Calculated properties

Within r2SCAN + SOC, rhombohedral La2MgRuO6 (space group R-3) is found to have a magnetocrystalline anisotropy constant of -5.35 MJ/m³, an E_MAE of -4.1 meV per magnetic atom and a spin magnetization μ₀M of 0.19 T.